HfMo₂Si₂C₅ [R3m]
functional: r2SCAN+SOC
cell volume V (hexagonal axes, 30 atoms): 373.0 Å³
volume per atom: 12.43 Å³

α-quartz SiO2 [P3121]
functional: rigid-ion Morse (force field)
cell volume V: 114.0 Å³
number of formula units Z: 3

CsAuBr6 [R-3]
functional: GGA-PBEsol
cell volume V (hexagonal axes): 755.1 Å³
number of atoms in the cell: 24
volume per atom: 31.46 Å³

Y₂TeSe₂ [Immm]
functional: r²SCAN
cell volume V: 322.4 Å³
number of formula units Z: 2

Cd₄MgHgSe₄Te₂ [Pmm2]
functional: optB88-vdW
cell volume V (12 atoms): 383.6 Å³

La₂Ga₂In₂O [I4/mmm]
functional: r²SCAN
cell volume V: 345.3 Å³
number of atoms in the cell: 14

Ru₂B₃ [P6₃/mmc]
functional: SCAN+rVV10
cell volume V (10 atoms): 92.60 Å³

Al3InPAsSb2 [Amm2]
functional: PET-OMat-S (machine-learned potential)
cell volume V: 437.7 Å³
number of atoms in the cell: 16

YZrSn2 [Pm]
functional: HSE03
cell volume V (4 atoms): 99.74 Å³

PNO [P3₂]
functional: GGA-PBEsol
cell volume V (9 atoms): 101.5 Å³

Au5Ga3 [P4/mmm]
functional: GGA-PBEsol
cell volume V (8 atoms): 134.7 Å³

ZrSnS₄ [P2/m]
functional: PBE+D3(BJ)
cell volume V: 134.0 Å³
number of atoms in the cell: 6

NaCl-type ScBi
functional: LDA
cell volume V (Z = 4): 202.4 Å³
volume per atom: 25.30 Å³

Nb₄W₃Mo [Pm]
functional: r²SCAN
cell volume V (8 atoms): 134.0 Å³
volume per atom: 16.75 Å³

YPdPtSn [F-43m]
functional: r²SCAN
cell volume V: 309.0 Å³
number of formula units Z: 4

Cs₂Pt₃S₄ [Fmmm]
functional: PET-OMat-S (machine-learned potential)
cell volume V: 1026 Å³
number of atoms in the cell: 36